Ru2IrGa4 in I4/mmm by r²SCAN → intensity reflection coefficient at 450 nm 58 %, intensity reflection coefficient at 550 nm 63 %, intensity reflection coefficient at 633 nm 57 %, intensity reflection coefficient at 650 nm 56 %
tetragonal ScZrAuIn in P4mm, no. 99 by r²SCAN → intensity reflection coefficient at 450 nm 43 %, intensity reflection coefficient at 550 nm 45 %, intensity reflection coefficient at 633 nm 48 %, intensity reflection coefficient at 650 nm 49 %
tetragonal Ca2Ni4GeSb3 in P-4m2, no. 115 by r²SCAN → intensity reflection coefficient at 450 nm 31 %, intensity reflection coefficient at 550 nm 43 %, intensity reflection coefficient at 633 nm 51 %, intensity reflection coefficient at 650 nm 53 %
tetragonal Sc2MgAu in P4/mmm, no. 123 by r²SCAN → intensity reflection coefficient at 450 nm 48 %, intensity reflection coefficient at 550 nm 47 %, intensity reflection coefficient at 633 nm 53 %, intensity reflection coefficient at 650 nm 54 %
orthorhombic PtSn4 in Ccce, no. 68 by r²SCAN → intensity reflection coefficient at 450 nm 68 %, intensity reflection coefficient at 550 nm 66 %, intensity reflection coefficient at 633 nm 66 %, intensity reflection coefficient at 650 nm 66 %
tetragonal FeCuAl2 in P4/mmm, no. 123 by r²SCAN → intensity reflection coefficient at 450 nm 42 %, intensity reflection coefficient at 550 nm 47 %, intensity reflection coefficient at 633 nm 53 %, intensity reflection coefficient at 650 nm 54 %
NbMo8 in I4/mmm by r²SCAN → intensity reflection coefficient at 450 nm 59 %, intensity reflection coefficient at 550 nm 58 %, intensity reflection coefficient at 633 nm 61 %, intensity reflection coefficient at 650 nm 62 %
tetragonal YCo4Ge6 in I-42m, no. 121 by r²SCAN → intensity reflection coefficient at 450 nm 49 %, intensity reflection coefficient at 550 nm 52 %, intensity reflection coefficient at 633 nm 50 %, intensity reflection coefficient at 650 nm 50 %
monoclinic Y6GeTe5 in C2/m, no. 12 by r²SCAN+rVV10 → intensity reflection coefficient at 450 nm 26 %, intensity reflection coefficient at 550 nm 25 %, intensity reflection coefficient at 633 nm 21 %, intensity reflection coefficient at 650 nm 19 %
orthorhombic TaZn in Cmme, no. 67 by r²SCAN → intensity reflection coefficient at 450 nm 48 %, intensity reflection coefficient at 550 nm 55 %, intensity reflection coefficient at 633 nm 56 %, intensity reflection coefficient at 650 nm 56 %
Zr2IrZn in Amm2 by r²SCAN → intensity reflection coefficient at 450 nm 49 %, intensity reflection coefficient at 550 nm 55 %, intensity reflection coefficient at 633 nm 59 %, intensity reflection coefficient at 650 nm 60 %
IrPd in Pmmn by r²SCAN → intensity reflection coefficient at 450 nm 75 %, intensity reflection coefficient at 550 nm 78 %, intensity reflection coefficient at 633 nm 79 %, intensity reflection coefficient at 650 nm 79 %
tetragonal W2Cr in I4/mmm, no. 139 by r²SCAN → intensity reflection coefficient at 450 nm 60 %, intensity reflection coefficient at 550 nm 57 %, intensity reflection coefficient at 633 nm 59 %, intensity reflection coefficient at 650 nm 60 %
orthorhombic MgZrAu4 in Cmmm, no. 65 by r²SCAN → intensity reflection coefficient at 450 nm 51 %, intensity reflection coefficient at 550 nm 50 %, intensity reflection coefficient at 633 nm 45 %, intensity reflection coefficient at 650 nm 45 %
hexagonal Ti3Ni2IrGa3 in P-62m, no. 189 by r²SCAN → intensity reflection coefficient at 450 nm 52 %, intensity reflection coefficient at 550 nm 55 %, intensity reflection coefficient at 633 nm 55 %, intensity reflection coefficient at 650 nm 54 %
MnNi9Ga2 in P4/mmm by r²SCAN → intensity reflection coefficient at 450 nm 61 %, intensity reflection coefficient at 550 nm 65 %, intensity reflection coefficient at 633 nm 67 %, intensity reflection coefficient at 650 nm 66 %
tetragonal HfNiIrZn in I-4m2, no. 119 by r²SCAN → intensity reflection coefficient at 450 nm 45 %, intensity reflection coefficient at 550 nm 51 %, intensity reflection coefficient at 633 nm 56 %, intensity reflection coefficient at 650 nm 57 %
tetragonal Mg4Pd3Zn in P4/mmm, no. 123 by r²SCAN → intensity reflection coefficient at 450 nm 72 %, intensity reflection coefficient at 550 nm 70 %, intensity reflection coefficient at 633 nm 74 %, intensity reflection coefficient at 650 nm 76 %
tetragonal Zr2RuAu in P4/mmm, no. 123 by r²SCAN → intensity reflection coefficient at 450 nm 43 %, intensity reflection coefficient at 550 nm 48 %, intensity reflection coefficient at 633 nm 54 %, intensity reflection coefficient at 650 nm 55 %
cubic tricopper arsenide in Pm-3m, no. 221 by r²SCAN → intensity reflection coefficient at 450 nm 51 %, intensity reflection coefficient at 550 nm 42 %, intensity reflection coefficient at 633 nm 52 %, intensity reflection coefficient at 650 nm 54 %
orthorhombic BaPdZn2 in Cmcm, no. 63 by r²SCAN → intensity reflection coefficient at 450 nm 45 %, intensity reflection coefficient at 550 nm 57 %, intensity reflection coefficient at 633 nm 61 %, intensity reflection coefficient at 650 nm 62 %
cubic ScPtAs in F-43m, no. 216 by r²SCAN → intensity reflection coefficient at 450 nm 46 %, intensity reflection coefficient at 550 nm 45 %, intensity reflection coefficient at 633 nm 44 %, intensity reflection coefficient at 650 nm 44 %
GdCo2B2 in I4/mmm by r²SCAN → intensity reflection coefficient at 450 nm 40 %, intensity reflection coefficient at 550 nm 46 %, intensity reflection coefficient at 633 nm 48 %, intensity reflection coefficient at 650 nm 49 %
hexagonal Hf4InAsN2 in P-6m2, no. 187 by r²SCAN → intensity reflection coefficient at 450 nm 51 %, intensity reflection coefficient at 550 nm 52 %, intensity reflection coefficient at 633 nm 52 %, intensity reflection coefficient at 650 nm 52 %
tetragonal Sr2In7Sn in P-4m2, no. 115 by r²SCAN → intensity reflection coefficient at 450 nm 68 %, intensity reflection coefficient at 550 nm 61 %, intensity reflection coefficient at 633 nm 57 %, intensity reflection coefficient at 650 nm 58 %
Sr2TiIrO6 in Fm-3m by r²SCAN → intensity reflection coefficient at 450 nm 27 %, intensity reflection coefficient at 550 nm 28 %, intensity reflection coefficient at 633 nm 19 %, intensity reflection coefficient at 650 nm 18 %
orthorhombic copper disulfide in Pnnm, no. 58 by r²SCAN → intensity reflection coefficient at 450 nm 20 %, intensity reflection coefficient at 550 nm 7 %, intensity reflection coefficient at 633 nm 42 %, intensity reflection coefficient at 650 nm 48 %
monoclinic AgZnGa5 in C2/c, no. 15 by r²SCAN → intensity reflection coefficient at 450 nm 85 %, intensity reflection coefficient at 550 nm 85 %, intensity reflection coefficient at 633 nm 84 %, intensity reflection coefficient at 650 nm 84 %
orthorhombic PdUSe3 in Pnma, no. 62 by r²SCAN → intensity reflection coefficient at 450 nm 37 %, intensity reflection coefficient at 550 nm 41 %, intensity reflection coefficient at 633 nm 43 %, intensity reflection coefficient at 650 nm 43 %
trigonal Ba7Al13 in P-3m1, no. 164 by r²SCAN → intensity reflection coefficient at 450 nm 56 %, intensity reflection coefficient at 550 nm 56 %, intensity reflection coefficient at 633 nm 54 %, intensity reflection coefficient at 650 nm 54 %
trigonal Cs3Ag2SrBr9 in P-3m1, no. 164 by r²SCAN+rVV10 → intensity reflection coefficient at 450 nm 4 %, intensity reflection coefficient at 550 nm 3 %, intensity reflection coefficient at 633 nm 23 %, intensity reflection coefficient at 650 nm 21 %
tetragonal Sc3HfCu2 in P4mm, no. 99 by r²SCAN → intensity reflection coefficient at 450 nm 48 %, intensity reflection coefficient at 550 nm 53 %, intensity reflection coefficient at 633 nm 55 %, intensity reflection coefficient at 650 nm 55 %